Computed values

Mn5SnCl12 (C2/m)
functional: HSE06
max. abs. magnetic moment per Mn atom (within atomic spheres): 4.53 μ_B

Ag2YF6 (C2/m, #12)
functional: HSE06
max. abs. magnetic moment per Ag atom (within atomic spheres): 0.33 μ_B
max. abs. magnetic moment per F atom (within atomic spheres): 0.11 μ_B

MoCu2RbBr8 (P-1, #2)
functional: HSE06
max. abs. magnetic moment per Mo atom (within atomic spheres): 2.24 μ_B
max. abs. magnetic moment per Cu atom (within atomic spheres): 0.56 μ_B

C14H14CuN2O6 (P-1, #2)
functional: HSE06
max. abs. magnetic moment per Cu atom (within atomic spheres): 0.75 μ_B

TiInSe2 (R-3m, #166)
functional: HSE06
max. abs. magnetic moment per Ti atom (within atomic spheres): 0.37 μ_B

AuRb2F6 (C2/m, #12)
functional: HSE06
max. abs. magnetic moment per Au atom (within atomic spheres): 0.40 μ_B
max. abs. magnetic moment per F atom (within atomic spheres): 0.22 μ_B

IrNi8S8 (Fm-3m, #225)
functional: HSE06
max. abs. magnetic moment per Ni atom (within atomic spheres): 1.24 μ_B
max. abs. magnetic moment per S atom (within atomic spheres): 0.25 μ_B
max. abs. magnetic moment per Ir atom (within atomic spheres): 0.18 μ_B

Li4CrSbO6 (C2)
functional: HSE06
max. abs. magnetic moment per Cr atom (within atomic spheres): 2.46 μ_B